Computed values

crystal  symmetry  case  functional  result
Mg2ZrPt9  P4/mmm  Ni substituting for Pt (site 1 of 4), 1 in 18  r²SCAN  substitutional energy 0.71 eV
Y<sub>2</sub>Mn<sub>2</sub>CoCuGe<sub>4</sub>  #21  -  HSE06  mean atomic volume 17.8 A^3/atom
Sc2MgRh  P4/mmm  -  r²SCAN  width of the photon-energy range with hyperbolic dispersion 0.00 eV; average imaginary part of the interband relative permittivity (800–2500 nm) 31
Sr<sub>3</sub>ZnNb<sub>2</sub>O<sub>9</sub> (strontium zinc niobate)  #164  conduction electrons  r2SCAN + SOC  (S²σ/τ)_max at T = 300 K 16 ×10¹⁰ W/(m K² s); (S²σ/τ)_max at T = 600 K 43 ×10¹⁰ W/(m K² s); (S²σ/τ)_max at T = 900 K 64 ×10¹⁰ W/(m K² s)
CaMgCrO<sub>4</sub>F  #15  -  HSE06  calculated electronic band gap 2.52 eV
wurtzite magnesium selenide  -  -  RPA@r2SCAN  total energy per atom referenced to the zinc-blende (B3) structure -2.59 meV per atom
NbFePt<sub>6</sub>  #123  -  r²SCAN  second-order elastic constant C<sub>11</sub> 337 GPa; second-order elastic constant C<sub>12</sub> 221 GPa; second-order elastic constant C<sub>13</sub> 210 GPa; second-order elastic constant C<sub>33</sub> 351 GPa; second-order elastic constant C<sub>44</sub> 133 GPa; second-order elastic constant C<sub>66</sub> 112 GPa
RbAgPS3  C2/m  -  r2SCAN+rVV10 shifted to the HSE06 gap  n(589 nm) at 12° from the a axis 2.28; n(589 nm) at 37° from c 2.33; n (E ∥ b, λ = 589 nm) 2.37